Simulation summary

Na4ZnP2 in R-3m
functional: r²SCAN+rVV10
nearest-neighbour bond length d(Zn–P): 2.19 Å
nearest-neighbour bond length d(Na–P): 2.88 Å

tetragonal Sr3SiO5(101)/monoclinic ZrO2(11-1) heterojunction
functional: r²SCAN+rVV10 with HSE06 band edges
valence-band edge of Sr3SiO5 above that of ZrO2: 0.27 eV
conduction-band edge of Sr3SiO5 above that of ZrO2: 0.68 eV

BaMg2 in Fd-3m
functional: r²SCAN
density of electronic states at εF: 1.25 per eV per atom

LiSr2CuO4 in P4/mmm
functional: PBEsol0
calculated bandgap energy: 2.6 eV

YBiSe3 in P21/m, T/K = 600
functional: r²SCAN+rVV10
κL along a in a single 100 nm grain: 0.52 W m⁻¹ K⁻¹
b-axis lattice thermal conductivity of a single 100 nm grain: 1.1 W m⁻¹ K⁻¹
lattice thermal conductivity along the c axis within a single 100 nm grain: 0.48 W m⁻¹ K⁻¹

wolframite-type ScTaO4, Ti substituting for Ta
functional: r²SCAN with HSE06 band edges
remark: further charges may be stable
E_ZPL (electron capture, initial charge 0): 4.68 eV
lattice relaxation energy for electron capture by the 0 charge state: 1.24 eV
mean phonon energy of the q → q − 1 electron-capture transition with q = 0: 56 meV
lower limit of the Huang-Rhys parameter for electron capture at q = 0: 22.1
classical barrier for nonradiative electron capture in the 0 charge state: 2.39 eV
Eem (radiative e⁻ capture, initial charge 0): 3.44 eV

TaNi2Si2 in I4/mmm
functional: DFT-LDA
lowest zone-center optical phonon frequency (negative if imaginary): 137.2 1/cm

PtF5 in C2/c
functional: r²SCAN+rVV10
hole effective mass at 12° from the c axis: 4.6 m0
mh* (12° from a*): 7.0 m0
mh* (∥ b): 20 m0

Mg2KAlTe4 in I-42m
functional: SevenNet-0 (machine-learned potential)
remark: doubtful: it relaxed to a cell whose proportions differ from the given one's by over 8%
lowest zone-center optical phonon frequency (negative if imaginary): 30.12 1/cm

Ag2PbSiS4 in I222
functional: r²SCAN
heat of formation: -0.5 eV atom⁻¹

YMgNiZn in F-43m
functional: r²SCAN
C11: 115 GPa
C12: 55.9 GPa
C44: 37.7 GPa

LaPdScTe3 in P21/m
functional: r²SCAN+SOC
remark: The undoped crystal's own electrons and holes change the coefficient by 10 μV/K or more up to 10²⁰ per cm³ at 300 K, up to 10²⁰ at 600 K and up to 10²⁰ at 900 K, and the second set's often at heavier doping and lower temperature too. Those values, of which some even have their sign reversed, hang on the overlap, and on giving electrons and holes the same relaxation time. r2SCAN can close a real gap. HSE06 gives these bands no gap
Seebeck coefficient S (undoped, DOS scattering, 300 K): -20 μV/K
Seebeck coefficient S (undoped, DOS scattering, 600 K): -23 μV/K
Seebeck coefficient S (undoped, DOS scattering, 900 K): -25 μV/K

Mg2BeTeSe2 in Imm2
functional: G0W0 from r²SCAN (with r²SCAN's spin-orbit coupling added)
calculated minimum direct band gap (G0W0+SOC): 4.15 eV
calculated difference between the direct and fundamental band gaps (G0W0+SOC): 0.04 eV

Ba2Mg16In in R3m
functional: r²SCAN
shear modulus: 25.1 GPa
modulus of elasticity: 60.2 GPa
lateral contraction ratio ν: 0.20
theoretical density: 2.57 g/cc
hydrostatic bulk modulus: 33.2 GPa
Ranganathan–Ostoja-Starzewski anisotropy index: 0.07

Ta2FeNi in Amm2
functional: r²SCAN
DOS at EF with SOC: 0.32 per eV per atom
cohesive energy Ec including the spin-orbit interaction: 6.13 eV atom⁻¹

FeZrI6 in P-31m
functional: r²SCAN+U+rVV10
Fe-projected spin moment magnitude from a calculation with spin-orbit coupling: 3.63 μ_B